- intermetallic La3AgSn (C2/m), 119Sn nuclear gamma resonance (NGR) spectrum: r2SCAN Sn Mössbauer shift δ (w.r.t. CaSnO3 or SnO2) 1.92 mm/s, tin quadrupole splitting Δ -0.97 mm/s